First-principles data

We ran r2SCAN+rVV10 with HSE06 band edges on La substituting for Hg in rhombohedral HgInAsSe (R3m, no. 160) (in the growth environment that most promotes this defect) and found that its formation energy with the Fermi level at midgap is 1.35 eV.
We ran r2SCAN+rVV10 with HSE06 band edges on O vacancy in PdGeO4 (C2/m) (site 4i at 0.11 0 0.38, in equilibrium with the phases into which the crystal would decompose) (remark: further charges may be stable) and found that its formation energy with the Fermi level at midgap is 2.14 eV.
We ran r2SCAN with HSE06 band edges on Ce substituting for Sr in rhombohedral Sr$_2$CuO$_2$Br (R$\bar{3}$m, no. 166) (in the growth environment that most promotes this defect) and found that its formation energy with the Fermi level at midgap is 2.42 eV.
When Eu substituting for Ba in orthorhombic Ba$_2$MgBi$_2$ (Cmc2$_1$, no. 36) (4a site at x = 0, y = 0.03, z = 0, growth conditions giving the lowest defect formation energy) is calculated with r2SCAN+rVV10 with HSE06 band edges (remark: further charges may be stable), the formation energy with the Fermi level at midgap is 0.05 eV.
When a Zn-on-vanadium antisite defect in monoclinic Zn$_4$V$_2$O$_9$ (P2$_1$, no. 4) (2a site at x = 0.14, y = 0.17, z = 0.0, growth conditions giving the lowest defect formation energy) is calculated with r2SCAN with HSE06 band edges, the formation energy with the Fermi level at midgap is 3.42 eV.
When Cl substituting for S in trigonal ZnS (P3m1, no. 156) (1a site at x = 0, y = 0, z = 0.34, growth conditions giving the lowest defect formation energy) is calculated with r2SCAN with HSE06 band edges, the formation energy with the Fermi level at midgap is 0.25 eV.
We ran r2SCAN with HSE06 band edges on Sb substituting for Ge in kesterite-type Ag$_2$ZnGeSe$_4$ (in the growth environment that most promotes this defect) and found that its formation energy with the Fermi level at midgap is 0.72 eV.
When S substituting for F in trigonal Li$_2$HfF$_6$ (P$\bar{3}$1m, no. 162) (in the growth environment that most promotes this defect) is calculated with r2SCAN with HSE06 band edges (remark: further charges may be stable), the formation energy with the Fermi level at midgap is 2.96 eV.